First-principles data

Calculations on Cu3WSe5 (space group P-3) with r2SCAN+rVV10 yield a density of 7.04 g/cm^3, an energy above the convex hull of competing phases of 20 meV per atom, an E_coh per atom of 4.12 eV per atom and a D(EF) of 0.33 per eV per atom.
Calculations on ordered Hf0.5Ti0.5Mn2 (space group R3m) with r²SCAN yield a density of 8.29 g/cm^3, an E_coh per atom of 4.12 eV per atom and a D(EF) of 0.63 per eV per atom.
With r2SCAN+rVV10, we obtain for amorphous Ge29Sb24Te10Se37 (at.%) (remark: a learned potential made the glass) a density of 5.210 g/cm^3, a modulus of elasticity of 26.559 GPa, a CN_avg of 2.860, an average bond length of 2.598 Å and a formation energy of -0.074 eV per atom.
With r²SCAN, we obtain for ZnIn8Sn2 (space group C2/m) (remark: elastically unstable) a density of 7.16 g/cm^3.
Calculations on Sb8S3 (space group R-3m) with vdW-DF3-opt2 yield a density of 5.83 g/cm^3 and a D(EF) of 0.06 per eV per atom.
Calculations on TlPd2TiO5 (space group Cmmm) with r²SCAN yield a density of 7.85 g/cm^3, an energy above the convex hull of competing phases of 109 meV per atom, an E_coh per atom of 4.73 eV per atom and a D(EF) of 0.25 per eV per atom.
Calculations on RhTe2 (rhodium ditelluride) (space group Pnma) with r2SCAN+rVV10 yield a density of 8.32 g/cm^3, an energy above the convex hull of competing phases of 27 meV per atom, an E_coh per atom of 4.06 eV per atom and a D(EF) of 0.37 per eV per atom. As measured, RhTe2 (pyrite, Pa-3) has a density of 8.84 g/cm³ (polycrystal).
Calculations on Y2Be2ZrO7 (space group P-421m) with r²SCAN yield a density of 4.69 g/cm^3, an energy above the convex hull of competing phases of 139 meV per atom and an E_coh per atom of 6.87 eV per atom.
Calculations on Re2AgB3 (space group P-3m1) with r2SCAN+rVV10 yield a density of 13.10 g/cm^3 and an energy above the convex hull of competing phases of 45 meV per atom.
With r²SCAN, we obtain for Cs3OI (space group Pm-3m) a density of 4.446 g/cm^3, an average nearest-neighbour interatomic distance of 3.178 Å, a lattice parameter a of 5.870 Å and an average distance from the Cs site to its 2 nearest neighbors of 2.935 Å.
With r2SCAN+rVV10, we obtain for ordered InTe0.5Se2.5 (space group P1) a density of 5.24 g/cm^3, an energy above the convex hull of competing phases of 28 meV per atom and an E_coh per atom of 3.06 eV per atom.
With r²SCAN, we obtain for Cd3InGa2As3S3 (space group Pmm2) a density of 5.06 g/cm^3, an energy above the convex hull of competing phases of 29 meV per atom and an E_coh per atom of 2.99 eV per atom.
With r²SCAN, we obtain for GaAlSe3 (space group R3c) a density of 5.280 g/cm^3, an average nearest-neighbour interatomic distance of 2.521 Å, a lattice parameter a of 6.449 Å, a cell length c of 17.48 Å and an average distance from the Se site to its 4 nearest neighbors of 2.584 Å.
With r2SCAN+rVV10, we obtain for triclinic nickel metavanadate a density of 4.48 g/cm^3, an energy above the convex hull of competing phases of -14 meV per atom and an E_coh per atom of 5.83 eV per atom.
Calculations on non-crystalline 70.7SiO2–22B2O3–7.3ZrO2 (mol%) with r2SCAN+rVV10 (remark: a learned potential made the glass) yield a density of 2.245 g/cm^3, a modulus of elasticity of 42.455 GPa, an average cation coordination of 3.662, an average bond length of 1.570 Å and a formation energy of -2.852 eV per atom.
Calculations on ZrSi (zirconium monosilicide) (space group P213) with r²SCAN yield a density of 5.27 g/cm^3, an energy above the convex hull of competing phases of 502 meV per atom, an E_coh per atom of 5.66 eV per atom and a D(EF) of 0.77 per eV per atom. Experimentally, ZrSi (phase not stated) has a density of 5.65 g/cm³ (X-ray density).